{"compound": "HfFeGe", "space_group": "Pnma", "method": "r2SCAN", "computed band gap [eV]": 0.00}
{"compound": "YScAlN3", "space_group": "P3m1", "method": "PET-MAD-S 1.6 (machine-learned potential)", "incompressibility [GPa]": 189}